compound & space group & method & result \\
\hline
Cu8Zn7Mo12O48 & P1 & r2SCAN+U & energy above hull 16 meV/atom; states at Fermi level 0.09 per eV per atom; unenhanced Sommerfeld coefficient 16.5 mJ/(mol K²); density 5.00 g/cm³ \\
Ni2PtCu & I4/mmm & r²SCAN & energy above hull 44 meV/atom; cohesive energy 4.79 eV/atom; states at Fermi level 0.79 per eV per atom; unenhanced Sommerfeld coefficient 7.44 mJ/(mol K²); density 12.95 g/cm³; formation energy with spin-orbit coupling -0.066 eV/atom \\
Sc5MgZr4 & #123 & r²SCAN & energy above hull 41 meV/atom; cohesive energy 4.44 eV/atom; states at Fermi level 1.06 per eV per atom; unenhanced Sommerfeld coefficient 25.1 mJ/(mol K²); density 4.28 g/cm³ \\
MoFeB & #62 & r²SCAN & energy above hull 44 meV/atom; cohesive energy 5.83 eV/atom; states at Fermi level 0.50 per eV per atom; unenhanced Sommerfeld coefficient 3.51 mJ/(mol K²); density 8.57 g/cm³ \\
La2Pt6ZnB & R-3m & r²SCAN & energy above hull 14 meV/atom; cohesive energy 5.92 eV/atom; states at Fermi level 0.28 per eV per atom; unenhanced Sommerfeld coefficient 6.6 mJ/(mol K²); density 13.74 g/cm³; formation energy with spin-orbit coupling -0.925 eV/atom \\
VNi2Pd & #139 & r²SCAN & energy above hull 69 meV/atom; cohesive energy 4.69 eV/atom; states at Fermi level 0.68 per eV per atom; unenhanced Sommerfeld coefficient 6.40 mJ/(mol K²); density 9.43 g/cm³ \\
Cs8Ir3O8 & #12 & r2SCAN+rVV10 & energy above hull 96 meV/atom; cohesive energy 3.96 eV/atom; states at Fermi level 0.50 per eV per atom; unenhanced Sommerfeld coefficient 22.6 mJ/(mol K²); density 5.77 g/cm³; formation energy with spin-orbit coupling -1.234 eV/atom \\
La6AgZn3 & #11 & r²SCAN & energy above hull 39 meV/atom; cohesive energy 3.31 eV/atom; states at Fermi level 0.95 per eV per atom; unenhanced Sommerfeld coefficient 22.4 mJ/(mol K²); density 6.72 g/cm³ \\
La2CuNpS5 & #36 & r²SCAN & energy above hull 36 meV/atom; cohesive energy 5.47 eV/atom; states at Fermi level 0.09 per eV per atom; unenhanced Sommerfeld coefficient 1.98 mJ/(mol K²); density 6.04 g/cm³; formation energy with spin-orbit coupling -2.023 eV/atom \\
LaRh3SiB & #63 & r²SCAN & energy above hull 68 meV/atom; cohesive energy 6.05 eV/atom; states at Fermi level 0.24 per eV per atom; unenhanced Sommerfeld coefficient 3.36 mJ/(mol K²); density 8.09 g/cm³ \\
Rh9Ir2Pt & #123 & r²SCAN & energy above hull 4 meV/atom; cohesive energy 5.76 eV/atom; states at Fermi level 1.17 per eV per atom; unenhanced Sommerfeld coefficient 33.2 mJ/(mol K²); density 14.97 g/cm³; formation energy with spin-orbit coupling -0.029 eV/atom \\
MoFeRh14 & #123 & r²SCAN & energy above hull 28 meV/atom; cohesive energy 5.48 eV/atom; states at Fermi level 1.08 per eV per atom; unenhanced Sommerfeld coefficient 41.0 mJ/(mol K²); density 12.02 g/cm³ \\
V2PdN & #59 & r²SCAN & energy above hull 48 meV/atom; cohesive energy 5.38 eV/atom; states at Fermi level 0.79 per eV per atom; unenhanced Sommerfeld coefficient 7.40 mJ/(mol K²); density 7.99 g/cm³ \\
Y4PtPTe2 & P2/m & r2SCAN+rVV10 & energy above hull 74 meV/atom; cohesive energy 5.59 eV/atom; states at Fermi level 0.56 per eV per atom; unenhanced Sommerfeld coefficient 10.64 mJ/(mol K²); density 6.59 g/cm³; formation energy with spin-orbit coupling -1.580 eV/atom \\
Sr4AgN & P21/c & r²SCAN & energy above hull 106 meV/atom; cohesive energy 2.81 eV/atom; states at Fermi level 0.51 per eV per atom; unenhanced Sommerfeld coefficient 7.14 mJ/(mol K²); density 3.61 g/cm³ \\
Zr3Co6Ga2 & #229 & r²SCAN & energy above hull 55 meV/atom; cohesive energy 4.97 eV/atom; states at Fermi level 0.87 per eV per atom; unenhanced Sommerfeld coefficient 22.5 mJ/(mol K²); density 8.05 g/cm³ \\
Y4RhZn3 & #123 & r²SCAN & energy above hull 12 meV/atom; cohesive energy 3.80 eV/atom; states at Fermi level 0.70 per eV per atom; unenhanced Sommerfeld coefficient 13.28 mJ/(mol K²); density 6.20 g/cm³ \\
Sr3Mg6Zn5 & Pmmn & r²SCAN & energy above hull 27 meV/atom; cohesive energy 1.79 eV/atom; states at Fermi level 0.50 per eV per atom; unenhanced Sommerfeld coefficient 16.4 mJ/(mol K²); density 3.63 g/cm³ \\
ScMgZnAl & #47 & r²SCAN & energy above hull 71 meV/atom; cohesive energy 3.00 eV/atom; states at Fermi level 0.34 per eV per atom; unenhanced Sommerfeld coefficient 3.16 mJ/(mol K²); density 3.65 g/cm³ \\
Au2Ga3 & #164 & r²SCAN & energy above hull 90 meV/atom; cohesive energy 3.20 eV/atom; states at Fermi level 0.33 per eV per atom; unenhanced Sommerfeld coefficient 3.95 mJ/(mol K²); density 10.56 g/cm³; formation energy with spin-orbit coupling -0.150 eV/atom \\
Na3TcBr8 & #21 & r2SCAN+rVV10 & energy above hull 84 meV/atom; cohesive energy 2.88 eV/atom; states at Fermi level 0.31 per eV per atom; unenhanced Sommerfeld coefficient 8.8 mJ/(mol K²); density 3.80 g/cm³ \\
Rh5SnB2 & Immm & r²SCAN & energy above hull 53 meV/atom; cohesive energy 5.72 eV/atom; states at Fermi level 0.53 per eV per atom; unenhanced Sommerfeld coefficient 10.00 mJ/(mol K²); density 10.47 g/cm³; formation energy with spin-orbit coupling -0.360 eV/atom \\
MgZrIr2 & P4/mmm & r²SCAN & energy above hull 42 meV/atom; cohesive energy 6.21 eV/atom; states at Fermi level 0.29 per eV per atom; unenhanced Sommerfeld coefficient 2.76 mJ/(mol K²); density 12.68 g/cm³; formation energy with spin-orbit coupling -0.778 eV/atom \\
LaCuGaAl & #160 & r²SCAN & energy above hull 102 meV/atom; cohesive energy 4.05 eV/atom; states at Fermi level 0.54 per eV per atom; unenhanced Sommerfeld coefficient 5.08 mJ/(mol K²); density 5.88 g/cm³ \\